Simulation summary

| Crystal | Symmetry | Case | Functional | Remark | Result |
|---|---|---|---|---|---|
| GaAlS3 | Cc, no. 9 | (010)-oriented surface, outermost layer GaAlS3, subsurface GaAlS3, from the bulk band edges | r²SCAN | - | CBM depth below vacuum 3.66 eV |
| amorphous titanium niobium germanium oxide (Ti0.69Nb0.17Ge0.14O2.085) | - | - | r2SCAN+rVV10 | a learned potential made the glass | gravimetric density 4.078 g/cm3; elastic modulus (E) 101.020 GPa; mean cationic coordination number ⟨CN⟩ 5.381; mean bond distance 1.920 Å; per-atom formation energy -2.988 eV atom⁻¹ |
| LaZnGa3 | I4mm, no. 107 | - | r²SCAN | - | width of the photon-energy range with hyperbolic dispersion 0.00 eV; ⟨ε2^inter⟩ (800–2500 nm) 44 |
| I4/mmm VNi3(101)/Fd-3m La2Hf2O7(110) contact | - | - | r2SCAN+rVV10 with HSE06 band edges | this method failed a lab check: a barrier's change between two metals on one substrate | n-type Schottky barrier 1.54 eV; p-type Schottky barrier 4.36 eV |